Mg2CuGe [P2_1/m] | r²SCAN | energy above the convex hull 139 meV/atom | energy of cohesion 2.94 eV/atom | electronic density of states at the Fermi level N(E_F) 0.28 per eV per atom | bare Sommerfeld coefficient 2.64 mJ/(mol K²) | ρ 4.45 g cm⁻³
Pt2SnS6 [C2/m] | r²SCAN+rVV10 | isochoric molar heat capacity at 50 K 36.9 J/(mol K) | isochoric molar heat capacity at 100 K 96.3 J/(mol K) | isochoric molar heat capacity at 200 K 171.9 J/(mol K) | isochoric molar heat capacity at 298 K 198.0 J/(mol K) | isochoric molar heat capacity at 600 K 217.8 J/(mol K) | isochoric molar heat capacity at 1000 K 222.3 J/(mol K)